First-principles data

LaYRu (I4mm)
functional: r2SCAN+rVV10
bare conduction-electron plasma energy Ep: 2.43 eV
energy of the lowest plasmon mode: 11.64 eV
αs (opaque sample): 43 %
daylight transmittance of a 10 nm film: 25 %
bandwidth of hyperbolic dispersion: 0.00 eV
interband ε2 averaged over 800–2500 nm: 41

LiGdPt4 (F-43m)
functional: r²SCAN
bare conduction-electron plasma energy Ep: 4.91 eV
localised surface plasmon Q factor (−ε1/ε2) for 633 nm light: 0.34
αs (opaque sample): 36 %
daylight transmittance of a 10 nm film: 24 %
interband ε2 averaged over 800–2500 nm: 39

half-Heusler TiPdSb
functional: r²SCAN
bare conduction-electron plasma energy Ep: 1.34 eV
energy of the lowest plasmon mode: 14.52 eV
αs (opaque sample): 57 %
daylight transmittance of a 10 nm film: 24 %
interband ε2 averaged over 800–2500 nm: 9.8

CaAg2Au4Ga (R-3m)
functional: r²SCAN
bare conduction-electron plasma energy Ep: 5.83 eV
lowest bare plasma energy over all polarisations: 4.76 eV
energy of the lowest plasmon mode: 11.30 eV
localised surface plasmon Q factor (−ε1/ε2) for 633 nm light: 0.87
αs (opaque sample): 26 %
daylight transmittance of a 10 nm film: 23 %